Calculated properties

Within r²SCAN, PtHfGe (space group Pnma) is found to have a volumetric mass density of 14.71 g cm⁻³, an atomization energy per atom of 6.27 eV/atom and a density of states at the Fermi level of 0.05 per eV per atom.